First-principles data

When ordered In$_{0.75}$Ga$_{0.25}$P (P$\bar{4}$3m) is calculated with MACE-MPA-0+D3(BJ) (machine-learned potential), the volume of the unit cell (8 atoms) is 195.8 Å³ and the volume per atom is 24.47 Å³.
We ran HSE06+D3 on CdPSSe$_{2}$ (C2/m) and found that its unit cell volume is 456.6 Å³ and its number of formula units Z is 4.
We ran r²SCAN+U+rVV10 on MnFeBr4 (P21212) and found that its unit cell volume is 306.7 Å³ and its number of formula units Z is 2.
When L12 NbRu$_{3}$ is calculated with HSE06, the unit-cell volume (Z = 1) is 56.96 Å³ and the volume per atom is 14.24 Å³.
We ran PET-OMat-S (machine-learned potential) on TiAuAl (P63/mmc) and found that its unit-cell volume (6 atoms) is 98.81 Å³.
When rock-salt PbTe (Fm-3m) is calculated with HSE06+D3, the unit cell volume (8 atoms) is 260.9 Å³.
We ran PET-MAD-S 1.6 (machine-learned potential) on the gold silver antimonide Au$_{4}$AgSb (Cmmm) and found that its cell volume is 230.6 Å³, its number of formula units Z is 2 and its volume per atom is 19.22 Å³.
We ran r²SCAN on the strontium rhodium phosphide SrRh$_{2}$P$_{2}$ (P3$_{2}$21) and found that its cell volume V is 277.0 Å³, its number of formula units Z is 3 and its volume per atom is 18.47 Å³.